DFT results

Compound, Space group, Case, Method, Result
chalcopyrite BeGeP2, -, P self-interstitial (P_i), r²SCAN with HSE06 band edges, zero-phonon line (ZPL) for hole capture at q = 0 0.92 eV; Franck-Condon shift d_FC for capture of a hole by a center of charge 0 0.74 eV
kotoite-type magnesium orthoborate, -, "N dopant on an O site (N_O), at (x, y, z) = (0.25, 0.68, 0), Wyckoff 4g", r²SCAN with HSE06 band edges, "ZPL position for electron capture by a center of charge 0 4.32 eV; relaxation energy for electron capture in charge state 0 1.45 eV; average phonon energy ⟨ħω⟩ for electron trapping at a defect of charge 0 99 meV; HR factor S, lower limit (e⁻ capture, charge state 0) 14.6; classical barrier height E_b for radiationless electron capture at defect charge 0 1.42 eV; PL peak position for radiative electron capture by the 0 charge state 2.87 eV"
Ba4La3F17, P1, "O dopant on a F site (O_F), Wyckoff position 1a (0.06, 0.29, 0.96)", r²SCAN with HSE06 band edges, "ZPL position for electron capture by a center of charge 0 5.22 eV; relaxation energy for electron capture in charge state 0 2.03 eV; average phonon energy ⟨ħω⟩ for electron trapping at a defect of charge 0 33 meV; HR factor S, lower limit (e⁻ capture, charge state 0) 61.3; PL peak position for radiative electron capture by the 0 charge state 3.20 eV"
Mg2ZnSe2S, Cmc2_1, S vacancy (V_S), r²SCAN with HSE06 band edges, zero-phonon line (ZPL) for hole capture at q = +1 1.90 eV; Franck-Condon shift d_FC for capture of a hole by a center of charge +1 1.19 eV; mean phonon energy of the q → q + 1 hole-capture transition with q = +1 21 meV; lower limit of the Huang-Rhys parameter for hole capture at q = +1 55.5; crossing-point barrier for nonradiative multiphonon hole capture by the center in charge state +1 0.11 eV; peak photon energy emitted if hole capture by the +1 charge state is radiative 0.72 eV